First-principles data

Compound  Symmetry  Theory  Result
Pb3SnSe4  #12  PET-MAD-S 1.6 (machine-learned potential)  unit-cell volume 465.4 Å³; number of formula units Z 2
Ba2SrW2O9  R-3m  PET-OMat-S (machine-learned potential)  unit-cell volume (hexagonal axes) 610.8 Å³; number of formula units Z 3
CoMnS2  #115  r2SCAN  unit-cell volume 78.44 Å³; number of formula units Z 1
Ag3B2  #147  r2SCAN  unit-cell volume (60 atoms) 796.8 Å³; volume per atom 13.28 Å³
β-GaS  #194  r2SCAN+D4  unit-cell volume 173.0 Å³; number of atoms in the cell 8
Mn2Ga3  #83  r2SCAN  unit-cell volume (Z = 2) 144.2 Å³
Ag4CuIn  P3m1  r2SCAN+D4  unit-cell volume 102.6 Å³; number of atoms in the cell 6; volume per atom 17.11 Å³
IrTe6Cl3  R-3c  LDA  unit-cell volume (hexagonal axes, 60 atoms) 1653 Å³